Simulation summary

trigonal SnAlSbO6 (space group P-31c, No. 163), H interstitial defect, under the most favorable growth conditions for the defect by r²SCAN with HSE06 band edges => formation energy at the VBM for charge state +1 -2.45 eV, formation energy at the VBM for charge state 0 1.08 eV
tetragonal In3Ru (space group P42/mnm, No. 136) by r²SCAN => EFG tensor eigenvalue Vzz for Ru 2.13 ×10²¹ V/m², EFG asymmetry (Ru) 0.03, magnitude of e²qQ/h at the Ru site 23.7 MHz, position of the highest-frequency peak in the ruthenium NQR spectrum 7.10 MHz
rhombohedral Ta3PuCs2O12 (space group R-3m, No. 166) by r²SCAN+U => energy above hull (E_hull) 36 meV/atom, calculated density 6.99 g/cm³
tetragonal Zr3Te (110) contact to cubic Lu2O3 (110) by r²SCAN+rVV10 with HSE06 band edges (remark: this method failed a lab check: a barrier's change between two metals on one substrate) => ΦBn 1.16 eV, ΦBp 4.56 eV
W (110) [Im-3m] contact to tetragonal YPO4 (110) by r²SCAN+rVV10 with HSE06 band edges (remark: this method failed a lab check: a barrier's change between two metals on one substrate) => ΦBn 2.75 eV, ΦBp 5.12 eV
rock-salt ZnSe by r²SCAN+SOC (remark: The undoped crystal's own electrons and holes change the coefficient by 10 μV/K or more up to 10²¹ per cm³ at 300 K, up to 10²¹ at 600 K and up to 10²¹ at 900 K, and the second set's often at heavier doping and lower temperature too. Those values hang on the overlap, and on giving electrons and holes the same relaxation time. r2SCAN can close a real gap. HSE06 gives these bands no gap) => relaxation-time-normalized electrical conductivity of the undoped crystal at 300 K 120 ×10¹⁸ per Ω m s, relaxation-time-normalized electrical conductivity of the undoped crystal at 600 K 130 ×10¹⁸ per Ω m s, relaxation-time-normalized electrical conductivity of the undoped crystal at 900 K 140 ×10¹⁸ per Ω m s
Rh2PtSn2 (space group Cmc21) by r²SCAN => Drude plasma frequency 3.09 eV, √⟨v_F²⟩ 3.93 ×10⁵ m/s, electrical resistivity times electron MFP 21.9 ×10⁻¹⁶ Ω m², ωp,min 2.48 eV, Drude plasma energy (maximum over directions) 3.39 eV, ρ0λ along the best axis 19.1 ×10⁻¹⁶ Ω m²
monoclinic InCu2Ca2 (space group C2/c, No. 15) by r²SCAN => unscreened free-carrier plasma energy ħω_p 3.82 eV, smallest eigenvalue of the unscreened plasma frequency tensor 3.33 eV, lowest plasmon energy ħω_pl 11.20 eV, negative of the ratio of the real to the imaginary part of the permittivity at 633 nm 0.94, total solar absorptance of an opaque surface 31 %, light transmittance τv of a 10 nm layer 37 %